{"formula": "RbNaH2", "sg": "Amm2", "xc": "r2SCAN", "cell volume [Å³]": 495.4, "number of formula units Z": 6, "volume per atom [Å³]": 20.64}
{"formula": "ZnPbP8", "sg": "P4/nmm", "xc": "r2SCAN", "cell volume [Å³]": 449.4, "number of formula units Z": 2}